Calculated properties

Sr2CrReO6 (#225), (111)-oriented surface, a half-occupied layer of Cr termination above SrO3 / DFT (r2SCAN) / surface energy 1.68 J m-2
Sr3Pd3Au (#12) / DFT (r2SCAN) / Fermi-level DOS including spin-orbit effects 0.31 per eV per atom
InAlP2 (P-4m2), at 300 K / DFT (r2SCAN) / median mean free path Λ of thermal energy carriers 300 nm / median heat-carrier speed 3.1 km s⁻¹ / median phonon lifetime (heat-carrying modes) 93 ps
Ca4AsSbO (#107), +1.6% biaxial strain parallel to (100) / DFT (PBEsol) / softest optical mode frequency at q = 0 (negative if unstable) 84.80 cm⁻¹